[GGA-PBEsol] CsBaCl3 [P4/mbm] (remark: without LO-TO splitting): highest optical phonon frequency at Γ = 218 cm⁻¹